Mg2CdAs2 (space group I41/acd) was studied in harmonic phonons in HSE06 (as a correction to r2SCAN's), where its zero-point vibrational energy calculated with HSE06 equals 31.0 meV per atom, its vibrational contribution to the entropy at T = 298 K at the HSE06 level equals 175.5 J/(mol K) and its C_V (298 K, harmonic, HSE06) equals 117.0 J/(mol K).